compound  symmetry  method  remark  net moment [μB/formula unit]
rhombohedral Na2MgCoF6  R3  r2SCAN  another spin order may be lower  3.0
tetragonal MnNi3Be4  I4/mmm  r2SCAN+rVV10  -  2.51
tetragonal Ir12Co2Ru  I4/m  r2SCAN  another spin order may be lower  4.68
trigonal Fe3Co3Pt4  P3m1  HSE12s  another spin order may be lower  17.58
rhombohedral RbNpO2(NO3)3  R-3c  r2SCAN+U  -  1.00
tetragonal Ti5SiSb2  I4/mcm  r2SCAN  -  0.00
tetragonal Tl4NpO5  I4/m  r2SCAN+rVV10  -  0.00
γ-TiAl  P4/mmm  vdW-DF2  -  0.00
monoclinic Sc2CrMn3  C2  r2SCAN  -  0.00
CaPtMnSi2  I-4m2  PBEsol  another spin order may be lower  1.31
trigonal Fe2PdNi  P3m1  LDA  another spin order may be lower  6.16
monoclinic C20H56Br  Pm  r2SCAN+rVV10  -  0.00
Ba4BiO2Br  P4mm  r2SCANh  -  0.00
cubic Fe3Zn  Pm-3m  revTPSS  -  7.25
tetragonal Zr2TiAg2  I4/mmm  r2SCAN  -  0.00
rhombohedral Sr3Cd2As2S2  R-3m  r2SCAN+rVV10  -  0.00
chalcopyrite MgSiP2  -  PBE  -  0.00
rhombohedral Pt3Ni5  R3m  PBEsol  another spin order may be lower  4.25
trigonal NiAuSn2Bi4  P3m1  r2SCAN+rVV10  -  0.00
orthorhombic LuY3Cu4Mg12S20  Pmm2  r2SCAN  -  0.00
hexagonal ScMg6AlB4  P-6m2  PBEsol  -  0.00
monoclinic KTl6MoP8O16F16  C2/m  r2SCAN+rVV10  the magnetic order is undecided  5.00
monoclinic Ba2YCoO5  P21/c  r2SCAN+U  -  0.00
orthorhombic VCl4  I222  r2SCAN+U+rVV10  the magnetic order is undecided  1.0